Simulation summary

Task: estimate the PBEsol result for MnAl (Pm-3m).
Answer: unit-cell volume 24.76 Å³ and number of atoms in the cell 2

Q: What does MACE-MPA-0 (machine-learned potential) give for Sn<sub>2</sub>ScTaO<sub>6</sub> (Amm2)?
A: The unit-cell volume is 290.1 Å³ and the number of formula units Z is 2.

Task: estimate the r2SCAN result for PrHg<sub>6</sub> (P4/mmm).
Answer: unit-cell volume (7 atoms) 182.4 Å³ and volume per atom 26.06 Å³

Q: What does PBEsol give for Hf<sub>4</sub>CrC<sub>2</sub>N<sub>3</sub> (I4mm) (remark: not the ground state)?
A: The unit-cell volume is 224.2 Å³ and the number of atoms in the cell is 20.

Task: estimate the r2SCAN+U result for MnRhSbO<sub>6</sub> (P4<sub>2</sub>nm).
Answer: unit-cell volume 189.2 Å³ and number of formula units Z 2

Task: estimate the PET-MAD-S 1.6 (machine-learned potential) result for Ta<sub>3</sub>Nb<sub>2</sub>Si<sub>2</sub>C<sub>3</sub> (Imm2).
Answer: unit-cell volume (20 atoms) 266.6 Å³

Task: estimate the PBEsol+D3(BJ) result for CsLiSe (P-6m2).
Answer: unit-cell volume (Z = 1) 84.64 Å³

Q: What does LDA give for V<sub>2</sub>FeNi<sub>3</sub> (P4/mmm)?
A: The unit-cell volume (Z = 1) is 64.77 Å³.

Task: estimate the r2SCAN result for Ti<sub>3</sub>VMo<sub>4</sub>Pd<sub>4</sub> (I4mm).
Answer: unit-cell volume (Z = 2) 365.8 Å³ and volume per atom 15.24 Å³

Task: estimate the PBEsol result for LiMgSb (P6<sub>3</sub>mc).
Answer: unit-cell volume (6 atoms) 142.3 Å³

Q: What does r2SCAN+rVV10 give for delafossite AgCoO<sub>2</sub> (R-3m)?
A: The unit-cell volume (hexagonal axes) is 129.0 Å³ and the number of formula units Z is 3.

Q: What does SG4 give for Nb6MoZn (I4/mmm)?
A: The unit-cell volume is 269.9 Å³ and the number of formula units Z is 2.